DFT results

CrWN2 [Imm2] | GGA-PBE | volume of the conventional unit cell: 75.85 Å³ | number of formula units Z: 2
LiCNS [R3m] | DFT-LDA | cell volume V (hexagonal axes): 225.3 Å³ | number of atoms in the cell: 12
C4H10N2S4 [P21/c] | r²SCAN+D3(BJ) | unit cell volume: 488.6 Å³ | number of formula units Z: 2
monoclinic Br$_{2}$Pt [C2/m] | HSE06+D3 | unit cell volume: 159.2 Å³ | number of formula units Z: 2
orthorhombic Se$_{11}$Ta$_{5}$ [Cmcm] | r²SCAN+rVV10 | volume of the unit cell: 1471 Å³ | number of formula units Z: 4
Rb2ClBr [P4/mmm] | SCAN+rVV10 | conventional cell volume: 150.7 Å³ | number of atoms in the cell: 4
triclinic Ag$_{2}$CuO$_{4}$P [P1] | PBE0 | unit cell volume: 107.0 Å³ | number of formula units Z: 1
rhombohedral Al$_{3}$InO$_{6}$ [R3] | revTPSS | volume of the unit cell (hexagonal axes): 287.0 Å³ | number of formula units Z: 3 | volume per atom: 9.567 Å³
monoclinic ordered Ge$_{0.5}$Sn$_{0.5}$S$_{0.25}$Te$_{0.625}$Se$_{0.125}$ [P2/m] | PET-OMAD-S (machine-learned potential) | unit cell volume (16 atoms): 412.3 Å³
CuAu-ordered InGaSb2 [P-4m2] | r²SCANh | unit cell volume: 126.6 Å³ | number of formula units Z: 1 | volume per atom: 31.66 Å³
rhombohedral Er$_{3}$Se$_{8}$V$_{2}$ [R$\bar{3}$c] | GGA-PBE | unit cell volume (hexagonal axes): 1882 Å³ | number of formula units Z: 6
B4P2AsSb [R3m] | GGA-PBE | unit-cell volume (hexagonal axes): 333.6 Å³ | number of atoms in the cell: 24 | volume per atom: 13.90 Å³